Calculated properties

With r²SCAN, we obtain for a dilute Cd solute in Ru3Si in P4/mmm an enthalpy of dissolution per Cd atom of 0.48 eV, a dissolution energy of cadmium at saturation of 0.48 eV and a volume change per Cd solute atom of 5.7 Å³.